Simulation summary

Q: What does r2SCAN give for CuNiS2 [I-42d]?
A: The magnetic moment per formula unit is 0.00 μB.

Q: What does PBE give for ScFe2P2 [I4/mmm]?
A: The magnetic moment per formula unit is 0.00 μB.

Task: estimate the r²SCAN+rVV10 result for CsThIr4Si4 [P4/mmm].
Answer: magnetic moment per formula unit 0.00 μB

Task: estimate the r²SCAN+rVV10 result for YGa6Sb3Se6 [P6_3mc].
Answer: magnetic moment per formula unit 0.00 μB

Task: estimate the r2SCAN result for WMoGaB2 [Pmmn].
Answer: magnetic moment per formula unit 0.00 μB

Task: estimate the r²SCAN+rVV10 result for Au2WSe4 [I-42m].
Answer: magnetic moment per formula unit 0.00 μB

Q: What does r2SCAN give for FeZnSi2O6 [C2/c] (remark: other calculations of this phase find no net moment)?
A: The magnetic moment per formula unit is 4.0 μB.

Q: What does r2SCAN give for LuPtC2 [Amm2]?
A: The magnetic moment per formula unit is 0.00 μB.

Q: What does RPBE give for Mo5Ge3 [P63/mcm]?
A: The magnetic moment per formula unit is 0.00 μB.

Task: estimate the r²SCAN+rVV10 result for In4Al2S9 [Cmc2_1].
Answer: magnetic moment per formula unit 0.00 μB

Task: estimate the r²SCAN+rVV10 result for Fe5Ge2 [R-3m].
Answer: magnetic moment per formula unit 12.15 μB

Task: estimate the PBEsol result for double perovskite Ba2ZnReO6.
Answer: magnetic moment per formula unit 0.99 μB

Task: estimate the r²SCAN+rVV10 result for CeIn3 [Pm-3m] (remark: in its own antiferromagnetic order).
Answer: magnetic moment per formula unit 0.00 μB

Task: estimate the HSEsol result for Cu8CdBe15Ga8Te32 [P-4].
Answer: magnetic moment per formula unit 0.00 μB

Q: What does r2SCAN give for Y3Fe2Ni7 [R-3m]?
A: The magnetic moment per formula unit is 0.00 μB.

Q: What does PBEsol give for Y3MnAl3SiGe [P-6] (remark: another spin order may be lower)?
A: The magnetic moment per formula unit is 1.71 μB.

Q: What does HSE06 give for CoAgCu4 [P4mm] (remark: doubtful: the run may have ended in a false, metastable or unconverged electronic or spin state; another spin order may be lower)?
A: The magnetic moment per formula unit is 2.14 μB.

Q: What does r²SCAN+rVV10 give for LiRaN [Pnma]?
A: The magnetic moment per formula unit is 0.00 μB.

Q: What does rev-vdW-DF2 give for Fe2Ni3Pd [P4/mmm] (remark: another spin order may be lower)?
A: The magnetic moment per formula unit is 7.27 μB.

Task: estimate the r²SCAN+rVV10 result for PdGeSe [Pmn21].
Answer: magnetic moment per formula unit 0.00 μB

Q: What does HSE06 give for HfGe2N4 [P4122]?
A: The magnetic moment per formula unit is 0.00 μB.

Q: What does AM05 give for nickel orthovanadate [P-1] (remark: another spin order may be lower)?
A: The magnetic moment per formula unit is 4.00 μB.

Task: estimate the HSE06 result for vanadium carbide [P-6m2] (remark: another spin order may be lower).
Answer: magnetic moment per formula unit 0.90 μB

Task: estimate the r²SCAN+rVV10 result for InGe3Te [P63mc].
Answer: magnetic moment per formula unit 0.00 μB

Task: estimate the MS-B86bl result for La2Ni3MnGe4 [P-4m2] (remark: other calculations of this phase find no net moment).
Answer: magnetic moment per formula unit 3.50 μB

Task: estimate the r²SCAN+rVV10 result for In16SbAs15 [I-43m].
Answer: magnetic moment per formula unit 0.00 μB

Q: What does r2SCAN give for gadolinium bromotungstate [P-1] (remark: the magnetic order is undecided)?
A: The magnetic moment per formula unit is 0.00 μB.

Task: estimate the r²SCAN+SOC result for TiCd2 [P6/mmm] (remark: other calculations of this phase find no net moment).
Answer: magnetic moment per formula unit 1.37 μB

Q: What does r2SCAN give for La2ZrN3 [P-3m1]?
A: The magnetic moment per formula unit is 0.00 μB.

Task: estimate the r2SCAN result for Ag6ZnIn3 [P2_1/m].
Answer: magnetic moment per formula unit 0.00 μB

Task: estimate the r²SCANh result for Ag2MgSiTe4 [I-4].
Answer: magnetic moment per formula unit 0.00 μB

Task: estimate the HSE12s result for TiCo [Pm-3m] (remark: doubtful).
Answer: magnetic moment per formula unit 0.88 μB